amorphous Hf0.9In0.1O1.95 on GaN
functional: r2SCAN
remark: a learned potential made the glass
volumetric mass density of the gate dielectric: 8.815 g/cc
electronic dielectric constant of the gate insulator: 4.135

amorphous Sc0.6B0.4O1.5 on GaN
functional: r2SCAN
remark: a learned potential made the glass
volumetric mass density of the gate dielectric: 2.777 g/cc
electronic dielectric constant of the gate insulator: 3.118

a-SmYO$_{3}$/4H-SiC
functional: r2SCAN
remark: a learned potential made the glass
volumetric mass density of the gate dielectric: 5.979 g/cc
electronic dielectric constant of the gate insulator: 3.863